{"compound": "Mg2SiO4", "space_group": "P-3m1", "system": "Mg on Si's site", "method": "r2SCAN with HSE06 band edges", "remark": "further charges may be stable", "(2-/-) CTL above the VBM [eV]": 3.14, "(2-/-) CTL below the CBM [eV]": 3.52}
{"compound": "monoclinic calcium pyrotantalate", "space_group": "C2/m", "system": "Ni_{Ta} defect", "method": "r2SCAN with HSE06 band edges", "remark": "further charges may be stable", "(2-/-) CTL above the VBM [eV]": 2.91, "(2-/-) CTL below the CBM [eV]": 3.33, "(3-/2-) CTL above the VBM [eV]": 5.08, "(3-/2-) CTL below the CBM [eV]": 1.17}
{"compound": "monoclinic calcium magnesium metasilicate", "space_group": "C2/c", "system": "N_{O} defect, site 8f at 0.15 0.49 0.43", "method": "HSE", "(0/+) CTL above the VBM [eV]": 1.29, "(0/+) CTL below the CBM [eV]": 5.21, "(-/0) CTL above the VBM [eV]": 2.83, "(-/0) CTL below the CBM [eV]": 3.68}
{"compound": "orthorhombic Mg2(SeO3)F2", "space_group": "Pnma", "system": "Mg_{i} defect", "method": "r2SCAN with HSE06 band edges", "remark": "further charges may be stable", "(+/2+) CTL above the VBM [eV]": 3.49, "(+/2+) CTL below the CBM [eV]": 3.31, "(0/+) CTL above the VBM [eV]": 3.55, "(0/+) CTL below the CBM [eV]": 3.26}